Computed values

1. Sc$_2$Mg$_3$Zr$_3$ [No. 38]: r²SCAN Weiss temperature -2.3 K
2. VP$_4$O$_{12}$ [No. 4]: r2SCAN+U Weiss temperature -2.9 K
3. Sr$_2$CoF$_6$ [No. 14]: r2SCAN+U Weiss temperature -0.047 K
4. BaCu$_3$Pd$_4$O$_{12}$ [No. 204]: r²SCAN Weiss temperature -217 K
5. Cs$_2$CuCl$_4$ [No. 62]: r2SCAN+U+rVV10 Weiss temperature -3.3 K
6. Mg6MnO8 [Fm-3m]: r2SCAN+U Weiss temperature -13 K
7. Rb$_2$NiPd$_2$O$_6$ [No. 12]: r2SCAN+U Weiss temperature -4.2 K
8. EuPb$_3$ [No. 221]: r2SCAN+U Weiss temperature -97 K, magnon bandwidth 4.4 meV, maximum magnon propagation speed 3.3 km/s; vs lab value: Curie-Weiss temperature = -57 K